First-principles data

BaSrCu2Ge2 (space group P-3m1)
functional: r²SCAN
Fermi-level DOS projected onto Ba 5d orbitals (per eV per Ba atom): 0.42
Fermi-level DOS projected onto Sr 4d orbitals (per eV per Sr atom): 0.53
Fermi-level DOS projected onto Cu 3d orbitals (per eV per Cu atom): 0.28
Fermi-level DOS projected onto Ge 4s orbitals (per eV per Ge atom): 0.027
Fermi-level DOS projected onto Ge 4p orbitals (per eV per Ge atom): 1.53

rhombohedral La3 Pt4 (space group R-3, rhombohedral)
functional: r²SCAN
elastic modulus c15: -4.9 GPa

tetragonal Fe2 Si1 Zn1 (space group P4/mmm, tetragonal)
functional: PBEsol
net magnetization: 0.34 μB per atom

triclinic F6 Ni1 V1 (space group P-1, triclinic)
functional: r2SCAN+U and HSE06
wavenumber of the highest-lying longitudinal polar phonon: 738 cm⁻¹